Simulation summary

Compound & Space group & Theory & Result \\
\hline
In$_{3}$IrLaMg & Pmma, #51 & r²SCAN & electrons per atom (filled shells, La 5d) 2.2; band centre from the Fermi level (filled shells, La 5d) -2.20 eV; electrons per atom (filled shells, La 4f) 0.2; band centre from the Fermi level (filled shells, La 4f) -1.28 eV; electrons per atom (filled shells, Ir 5d) 8.2; band centre from the Fermi level (filled shells, Ir 5d) -2.38 eV \\
CdP$_{3}$ & Pmmn, #59 & r²SCAN & electrons per atom (filled shells, Cd 4d) 10; band centre from the Fermi level (filled shells, Cd 4d) -9.11 eV; electrons per atom (filled shells, P 3p) 3.6; band centre from the Fermi level (filled shells, P 3p) -4.37 eV \\
KPbO2 & P-1 & r²SCAN & electrons per atom (filled shells, O 2p) 5.0; band centre from the valence band top (filled shells, O 2p) -1.76 eV \\
LaBiO3 & P21/m & r²SCAN & electrons per atom (filled shells, Bi 6p) 1.5; band centre from the valence band top (filled shells, Bi 6p) -3.26 eV; electrons per atom (filled shells, O 2p) 4.9; band centre from the valence band top (filled shells, O 2p) -2.11 eV \\
Nb$_{5}$Ta$_{4}$Ti$_{2}$ & P$\bar{1}$, #2 & r²SCAN & electrons per atom (filled shells, Ti 3d) 2.8; band centre from the Fermi level (filled shells, Ti 3d) -1.25 eV; electrons per atom (filled shells, Ta 5d) 4.0; band centre from the Fermi level (filled shells, Ta 5d) -1.67 eV; electrons per atom (filled shells, Nb 4d) 4.3; band centre from the Fermi level (filled shells, Nb 4d) -1.65 eV \\
CuH$_{4}$O$_{12}$S$_{2}$Tb$_{2}$ & P2$_{1}$/c, #14 & r²SCAN+U & electrons per atom (filled shells, Tb 5d) 1.1; band centre from the valence band top (filled shells, Tb 5d) -4.23 eV; electrons per atom (filled shells, Cu 3d) 9.2; band centre from the valence band top (filled shells, Cu 3d) -3.06 eV; electrons per atom (filled shells, H 1s) 0.3; band centre from the valence band top (filled shells, H 1s) -5.91 eV \\
C$_{16}$H$_{12}$BrNO$_{5}$S & P$\bar{1}$, #2 & r²SCAN+rVV10 & electrons per atom (filled shells, N 2p) 3.5; band centre from the valence band top (filled shells, N 2p) -5.25 eV; electrons per atom (filled shells, S 3p) 1.6; band centre from the valence band top (filled shells, S 3p) -7.68 eV; electrons per atom (filled shells, Br 4p) 5.0; band centre from the valence band top (filled shells, Br 4p) -2.31 eV \\
InPt$_{4}$Zr & Cmcm, #63 & r²SCAN & electrons per atom (filled shells, Zr 4d) 2.8; band centre from the Fermi level (filled shells, Zr 4d) -3.57 eV; electrons per atom (filled shells, Pt 5d) 9.0; band centre from the Fermi level (filled shells, Pt 5d) -3.46 eV; electrons per atom (filled shells, In 5s) 1.2; band centre from the Fermi level (filled shells, In 5s) -5.69 eV \\